Q: What does r²SCAN give for CuBa₂SbO₆ in I4/mmm?
A: The magnetic moment is 0.00 Bohr magnetons per atom.

Task: estimate the HSE06 result for GaCoF6 in R-3.
Answer: magnetic moment 0.50 Bohr magnetons per atom

Q: What does r2SCAN+rVV10 give for C6H16Cu2N2O12 in P-1?
A: The magnetic moment is 0.00 Bohr magnetons per atom.

Task: estimate the r2SCAN+rVV10 result for ordered CuBr₀.₅Cl₁.₅ in C2/m.
Answer: magnetic moment 0.00 Bohr magnetons per atom

Q: What does r²SCAN give for ZrAlSr₂O₆ in Fm3̄m?
A: The magnetic moment is 0.10 Bohr magnetons per atom.

Q: What does r²SCAN give for Ca2Al7 in R-3m?
A: The magnetic moment is 0.00 Bohr magnetons per atom.

Task: estimate the MS-PBEl result for Ni₂CoCr in P4/mmm (constrained to the CrCoPt₂ lattice).
Answer: magnetic moment 1.54 Bohr magnetons per atom

Q: What does r²SCAN give for Rb2CoF4 in I4/mmm (+2% uniaxial strain along [110])?
A: The magnetic moment is 0.43 Bohr magnetons per atom.

Task: estimate the r2SCAN+U result for FeCu₃Cs₂F₁₂ in P1.
Answer: magnetic moment 0.00 Bohr magnetons per atom

Q: What does r²SCAN give for Os₃PaTl₂O₁₂ in R3̄m?
A: The magnetic moment is 0.00 Bohr magnetons per atom.

Task: estimate the r²SCAN result for IrMn₂Hf₃ in P4/mmm.
Answer: magnetic moment 0.11 Bohr magnetons per atom

Task: estimate the r²SCAN result for Ca4Th3UN8 in R-3m.
Answer: magnetic moment 0.10 Bohr magnetons per atom

Task: estimate the r²SCAN result for TaCa₄O₄ in P4/nmm (remark: the magnetic order is undecided).
Answer: magnetic moment 0.02 Bohr magnetons per atom

Task: estimate the r²SCAN result for Co2NiPt in Cmcm.
Answer: magnetic moment 1.29 Bohr magnetons per atom

Q: What does HISS give for Ir₂FeCr in Pmmm (biaxial ε∥ = +2%, (001) plane) (remark: doubtful: the run may have ended in a false, metastable or unconverged electronic or spin state)?
A: The magnetic moment is 1.10 Bohr magnetons per atom.

Task: estimate the r²SCAN result for FeZr₂ in C2/m.
Answer: magnetic moment 0.00 Bohr magnetons per atom

Task: estimate the r2SCAN+U result for CaCo3Pd4O12 in Im-3.
Answer: magnetic moment 0.00 Bohr magnetons per atom

Task: estimate the LAK result for NiCoZrSi₂ in I4̄m2.
Answer: magnetic moment 0.29 Bohr magnetons per atom

Q: What does r²SCAN give for In₂PtPdTi₂ in P6̄m2?
A: The magnetic moment is 0.00 Bohr magnetons per atom.

Q: What does r²SCAN give for Fe₂SiP in Pmc2₁?
A: The magnetic moment is 0.00 Bohr magnetons per atom.

Task: estimate the r²SCAN result for AlCuNaF₆ in P3̄1c.
Answer: magnetic moment 0.11 Bohr magnetons per atom

Q: What does r2SCAN+rVV10 give for Zn₂GeO₄ in R3̄?
A: The magnetic moment is 0.00 Bohr magnetons per atom.

Q: What does r2SCAN+U give for MgCoCr4O8 in F-43m?
A: The magnetic moment is 0.00 Bohr magnetons per atom.

Q: What does r2SCAN+rVV10 give for GeWTe3 in P1?
A: The magnetic moment is 0.00 Bohr magnetons per atom.

Task: estimate the r²SCAN result for PuCrPbO₆ in P3̄1c.
Answer: magnetic moment 0.44 Bohr magnetons per atom

Q: What does r²SCAN give for Fe2Pt3 in Fdd2?
A: The magnetic moment is 1.54 Bohr magnetons per atom.

Q: What does r²SCAN give for Y₃C in R3̄m?
A: The magnetic moment is 0.24 Bohr magnetons per atom.

Q: What does GGA-PBEsol give for PdFeLa₂Ge₄ in Amm2 (ferromagnetic (100) planes stacked antiferromagnetically)?
A: The magnetic moment is 0.00 Bohr magnetons per atom.

Q: What does r²SCAN give for Cr₃SiB₄ in Pmmm?
A: The magnetic moment is 0.00 Bohr magnetons per atom.

Task: estimate the r²SCAN result for Ga₃NbSc₄ in I4/mcm.
Answer: magnetic moment 0.00 Bohr magnetons per atom

Q: What does r2SCAN+D4 give for Y2C electride in R-3m?
A: The magnetic moment is 0.10 Bohr magnetons per atom.

Q: What does r²SCAN give for Ag3Cu4F12 in I4/mmm?
A: The magnetic moment is 0.00 Bohr magnetons per atom.